Calculated properties

## Ca2MnWO6 in R3
r²SCAN+U results
electron effective mass m_n* (density of states): 7.3 m_e
300 K effective density of conduction-band states N_C: 4.9e+20 cm⁻³
energy separation to the next conduction band of the same spin: 0.04 eV
hole effective mass: 8.9 m_e
density of states effective mass of holes: 13 m_e
effective density of states in the valence band at 300 K: 1.1e+21 cm⁻³

## CrCoGe in Pnma
DFT (r2SCAN) results
electron effective mass m_n* (density of states): 7.2 m_e
300 K effective density of conduction-band states N_C: 4.9e+20 cm⁻³
energy separation to the next conduction band of the same spin: 0.00 eV
hole effective mass: 1.6 m_e
density of states effective mass of holes: 1.9 m_e
effective density of states in the valence band at 300 K: 6.5e+19 cm⁻³

## Ca4N2Te in Cmcm
DFT (r2SCAN) results
electron effective mass m_n* (density of states): 0.59 m_e
300 K effective density of conduction-band states N_C: 1.1e+19 cm⁻³
ΔE to next CB: 0.09 eV
hole effective mass: 1.6 m_e
density of states effective mass of holes: 2.6 m_e
effective density of states in the valence band at 300 K: 1e+20 cm⁻³

## Sc2TiO5 in Pnma
DFT (r2SCAN) results
electron effective mass m_n* (density of states): 6.3 m_e
300 K effective density of conduction-band states N_C: 3.9e+20 cm⁻³
ΔE to next CB: 0.00 eV
hole effective mass: 4.0 m_e
density of states effective mass of holes: 6.0 m_e
effective density of states in the valence band at 300 K: 3.7e+20 cm⁻³

## PbDyCuSe3 in Pnma
DFT (r2SCAN) results
electron effective mass m_n* (density of states): 2.6 m_e
300 K effective density of conduction-band states N_C: 1e+20 cm⁻³
ΔE to next CB: 0.00 eV
hole effective mass: 0.91 m_e
density of states effective mass of holes: 1.2 m_e
effective density of states in the valence band at 300 K: 3.3e+19 cm⁻³

## KAsBr4 in C2/c
r²SCAN+rVV10 results
electron effective mass m_n* (density of states): 2.5 m_e
300 K effective density of conduction-band states N_C: 9.7e+19 cm⁻³
ΔE to next CB: 0.09 eV
hole effective mass: 2.0 m_e
density of states effective mass of holes: 2.9 m_e
effective density of states in the valence band at 300 K: 1.2e+20 cm⁻³

## NaTl3Mo2O8 in P-3m1
DFT (r2SCAN) results
electron effective mass m_n* (density of states): 3.3 m_e
300 K effective density of conduction-band states N_C: 1.5e+20 cm⁻³
ΔE to next CB: 0.00 eV
hole effective mass: 1.1 m_e
density of states effective mass of holes: 1.2 m_e
effective density of states in the valence band at 300 K: 3.1e+19 cm⁻³

## Co2In2O7 in I41/amd
r²SCAN+U results
electron effective mass m_n* (density of states): 0.92 m_e
300 K effective density of conduction-band states N_C: 2.2e+19 cm⁻³
energy separation to the next conduction band of the same spin: 0.50 eV
hole effective mass: 3.5 m_e
density of states effective mass of holes: 4.1 m_e
effective density of states in the valence band at 300 K: 2.1e+20 cm⁻³